Computed values

Hf0.52Al0.31Si0.17O1.845 glass; r2SCAN+rVV10 (remark: a learned potential made the glass; this method failed its lab check; its conductivities tend to be low); kAF (T = 300 K): 0.794 W m⁻¹ K⁻¹; thermal diffusivity at 300 K: 0.328 mm²/s
Ti0.91Bi0.09O1.955 glass; r2SCAN+rVV10 (remark: a learned potential made the glass; this method failed its lab check; its conductivities tend to be low); kAF (T = 300 K): 1.09 W m⁻¹ K⁻¹; thermal diffusivity at 300 K: 0.419 mm²/s